We ran r2SCAN on a pair made of Si-site B and an O interstitial in beta-N4Si3 (P6_3/m) (remark: B_Si–O_i(0) can rearrange into a lower defect; B_Si–O_i can rearrange into a lower defect) and found that its binding energy (positive if they attract) (B_Si(0) + O_i(0) → B_Si–O_i(0)) is 0.90 eV.

When a pair made of Sn-site Al and Sn-site Zn in rutile O2Sn is calculated with HSE06, the binding energy (positive if they attract) (Al_Sn(-1) + Zn_Sn(-1) → Al_Sn–Zn_Sn(-2)) is 0.22 eV and the binding energy (positive if they attract) (Al_Sn(-1) + Zn_Sn(-2) → Al_Sn–Zn_Sn(-3)) is -0.71 eV.